| Formula | Space group | System | Method | Remark | Result | expt. |
|---|---|---|---|---|---|---|
| cubic CoMoSi | F-43m, No. 216 | - | hybrid DFT (HSE06) | - | magnetic moment 0.32 μB/atom | - |
| orthorhombic AsGa4PSb2 | Amm2, No. 38 | pressure: 1 GPa | r2SCAN+rVV10 | - | median energy of the optical transitions 3.812 eV | - |
| Cu3Pd(P2O7)2 | P-1 | - | hybrid DFT (HSE06) | - | theoretical least direct gap 3.05 eV | - |
| monoclinic Ba2CaCuF14Sb2 | C2/c, No. 15 | - | DFT (r2SCAN) | - | volume 15.5 Å³/atom | - |
| monoclinic AgK2Se4U | P2/m, No. 10 | - | r2SCAN+rVV10 | - | sizes of spin moments (with spin-orbit coupling, U) 1.31 μB | - |
| tetragonal La5SiTe4 | I4/m, No. 87 | - | r2SCAN+rVV10 | - | width of hyperbolic range 0.00 eV; mean interband ε2 from 800 to 2500 nm 2.9 | - |
| monoclinic AlInNa2S2Se2 | C2, No. 5 | - | DFT (r2SCAN) | - | volume 26.2 Å³/atom | - |
| orthorhombic B4MgOs3 | Cmcm, No. 63 | - | DFT (r2SCAN) | - | elastic constant (C11) 551 GPa; elastic constant (C12) 179 GPa; elastic constant (C13) 122 GPa; elastic constant (C22) 509 GPa; elastic constant (C23) 195 GPa; elastic constant (C33) 558 GPa | - |
| monoclinic CeNiSb2 | P2_1/m, No. 11 | - | DFT (r2SCAN) | - | field gradient Vzz (Ni) 1.14 ×10²¹ V/m²; field gradient's asymmetry (Ni) 0.37; quadrupole coupling size (Ni) 4.46 MHz; highest NQR line (Ni) 2.28 MHz | - |
| orthorhombic AsCa2Rh2 | Fdd2, No. 43 | - | DFT (r2SCAN) | - | interband ε2 (3 eV) 10; interband ε2 (5 eV) 6.6 | - |
| BaCuZnGe2 | I-4m2 | - | DFT (r2SCAN) | - | states at the Fermi level per eV per atom of its element (Ba 5d) 0.37; states at the Fermi level per eV per atom of its element (Cu 3d) 0.14; states at the Fermi level per eV per atom of its element (Zn 3d) 0.014; states at the Fermi level per eV per atom of its element (Ge 4s) 0.023; states at the Fermi level per eV per atom of its element (Ge 4p) 0.41 | - |
| tetragonal AgCuHgS4Si | I-4, No. 82 | - | hybrid DFT (HSE06) | - | theoretical least direct gap 1.46 eV; theoretical band gap with spin-orbit coupling 1.45 eV; theoretical least direct gap with spin-orbit coupling 1.45 eV | - |
| trigonal Ag3La2Mg | P-3m1, No. 164 | - | DFT (r2SCAN) | - | plasma frequency 2.73 eV; rms Fermi velocity 3.09 ×10⁵ m/s; resistivity times mean free path 21.7 ×10⁻¹⁶ Ω m²; lowest plasma frequency 2.41 eV; highest plasma frequency 3.27 eV; resistivity times mean free path along best axis 16.7 ×10⁻¹⁶ Ω m² | - |
| monoclinic BaGa3Ru | Cm, No. 8 | - | DFT (r2SCAN) | - | states at the Fermi level per eV per atom of its element (Ba 5d) 0.15; states at the Fermi level per eV per atom of its element (Ru 4d) 0.19; states at the Fermi level per eV per atom of its element (Ga 4s) 0.010; states at the Fermi level per eV per atom of its element (Ga 4p) 0.082 | - |
| monoclinic C3H5AuClN | P2_1/m, No. 11 | pressure: 0.5 GPa | MACE-MPA-0+D3(BJ) (machine-learned potential) | without LO-TO splitting | highest zone-center phonon 3084 cm-1 | - |
| ZrS2(0001)/Ag2BaS2(0001) junction | - | - | r2SCAN+rVV10 with HSE06 band edges | - | valence offset (film less substrate) -1.17 eV; conduction offset (film less substrate) -1.48 eV | - |
| 3R graphite (C) | - | shear strain of +1.12% between the [1-100] and [11-20] directions | r2SCAN+rVV10 | - | mean distance to the nearest neighbour 1.413 Å; shortest distance from C to its first shell of neighbours 1.413 Å; longest distance from C to its first shell of neighbours 1.422 Å | - |
| monoclinic KO8S2Sb | P2_1/c, No. 14 | - | DFT (r2SCAN) | - | theoretical least direct gap with spin-orbit coupling 4.84 eV | - |
| tetragonal AgCuIn2S4 | I-42m, No. 121 | - | DFT (r2SCAN) | - | mean phonon frequency (Ag) 70 cm-1; mean phonon frequency (Cu) 111 cm-1; mean phonon frequency (In) 121 cm-1; mean phonon frequency (S) 255 cm-1 | - |
| orthorhombic Ag2S2SnTe2Zn | Fmm2, No. 42 | valence-band holes | r2SCAN with spin–orbit coupling | The undoped crystal's own electrons and holes change the coefficient by 10 μV/K or more up to 10²⁰ per cm³ at 300 K, up to 10²⁰ at 600 K and up to 10²⁰ at 900 K, and the second set's often at heavier doping and lower temperature too. Those values hang on the overlap, and on giving electrons and holes the same relaxation time. r2SCAN can close a real gap. HSE06 gives these bands a gap of 0.24 eV | Seebeck coefficient at 900 K (doping 1e+18 per cm³) 8 μV/K; Seebeck coefficient at 900 K (doping 1e+19 per cm³) 16 μV/K; Seebeck coefficient at 900 K (doping 1e+20 per cm³) 82 μV/K; Seebeck coefficient at 900 K (doping 1e+21 per cm³) 110 μV/K | - |
| rhombohedral Cr3Na4NpS8 | R-3m, No. 166 | - | hybrid DFT (HSE06) | - | theoretical band gap 1.14 eV | - |
| rhombohedral TaW6(0001) | R-3m, No. 166 | - | r2SCAN+D4 | - | surface energy 4.09 J/m2 | - |
| tetragonal MnNaSb | P4/nmm, No. 129 | - | DFT (r2SCAN) | - | rms displacement along one axis at 0 K (Na) 0.076 Å; rms displacement along one axis at 0 K (Mn) 0.049 Å; rms displacement along one axis at 0 K (Sb) 0.040 Å | - |
| monoclinic ordered PtGe0.5Si0.5 | P2_1/m, No. 11 | - | DFT (r2SCAN) | metallic, and in good metals electrons carry most of the heat | bulk over shear modulus 2.49; longitudinal sound speed 4.48 km/s; transverse sound speed 2.29 km/s; mean sound speed 2.57 km/s; Debye temperature 305 K; minimum lattice thermal conductivity 0.80 W/(m K) | - |
| monoclinic Ag2F6GaIn | C2/m, No. 12 | - | DFT-PBEsol | - | formation energy -1.78 eV/atom | - |
| orthorhombic MoO3 | Pnma, No. 62 | - | r2SCAN shifted to the HSE06 gap | - | refractive index at 589 nm (along a) 2.56; refractive index at 589 nm (along b) 2.51; refractive index at 589 nm (along c) 2.28 | refractive index 2.3 |
| cubic BiGd | Fm-3m, No. 225 | - | r2SCAN+rVV10 | - | sizes of spin moments (with spin-orbit coupling, Gd) 7.08 μB | - |
| monoclinic C12H12CaN2O8 | P2_1/c, No. 14 | - | r2SCAN+rVV10 | - | quadrupole coupling size (N) 2.07 MHz; highest NQR line (N) 1.60 MHz | - |
| Fe2SeS | P4mm | - | r2SCAN+rVV10 and HSE06 | - | static dielectric constant 11.9 | - |
| cubic Ir2Se4Zn | Fd-3m, No. 227 | - | DFT (r2SCAN) | - | shear modulus 44.6 GPa; Young's modulus 117 GPa; Poisson ratio 0.31; density 8.79 g/cm³; hydrostatic bulk modulus 101 GPa; universal anisotropy index 0.06 | - |
| ThAsSe | P4/nmm | - | DFT (r2SCAN) | - | elastic constant (C11) 143 GPa; elastic constant (C12) 63.0 GPa; elastic constant (C13) 63.7 GPa; elastic constant (C33) 150 GPa; elastic constant (C44) 47.5 GPa; elastic constant (C66) 43.6 GPa | - |
| LiBaVCl6 | P312 | - | r2SCAN+U+rVV10 | - | magnetisation 0.099 T | - |